Computed values

BeCu2GeSe4 (I-4, No. 82) was studied in DFT-HSE06, where its volume of the conventional unit cell (Z = 2) equals 327.0 Å³. Sc3GeSe2 (Immm, No. 71) was studied in DFT-PBEsol, where its unit cell volume (12 atoms) equals 238.7 Å³ and its volume per atom equals 19.89 Å³. RaPb3 (P63/mmc) was studied in DFT-PBEsol, where its unit cell volume equals 276.7 Å³, its number of atoms in the cell equals 8 and its volume per atom equals 34.59 Å³. AlIn4As5 (I-4m2, No. 119) was studied in DFT-HSE06, where its unit cell volume equals 545.4 Å³ and its number of formula units Z equals 2. Within r²SCAN+rVV10, ThCd2Se4 (Cccm, No. 66) is found to have a unit cell volume (28 atoms) of 723.0 Å³. Within DFT-r2SCAN, AlInPSb (P222_1, No. 17) is found to have a unit cell volume (8 atoms) of 218.1 Å³. Zn2SnO4 (I-42d) was studied in DFT-r2SCAN, where its volume of the conventional unit cell equals 355.9 Å³, its number of atoms in the cell equals 28 and its volume per atom equals 12.71 Å³. Within PET-OMAD-S (machine-learned potential), CsCd2GaSe4 (I-42m) is found to have a unit cell volume (Z = 2) of 462.7 Å³. Within SevenNet-l3i5 (machine-learned potential), Pt2Cu (P-3m1) is found to have a conventional cell volume (3 atoms) of 43.08 Å³ and a volume per atom of 14.36 Å³. AcBi2 (Cmce) was studied in r²SCAN+rVV10, where its unit cell volume (Z = 8) equals 855.4 Å³ and its volume per atom equals 35.64 Å³. Within DFT-PBEsol, GaPd2Sr2 (Immm, No. 71) is found to have a volume of the unit cell of 235.1 Å³ and a number of atoms in the cell of 10. ZnCdMgTeSe2 (Pm, No. 6) was studied in PET-OMat-S (machine-learned potential), where its conventional cell volume (12 atoms) equals 347.0 Å³ and its volume per atom equals 28.92 Å³.